Nb3 Pt2 Ta3 (R32, #155), (10-10) facet, 6.3 Å thick layer
functional: DFT (r2SCAN)
work function: 4.02 eV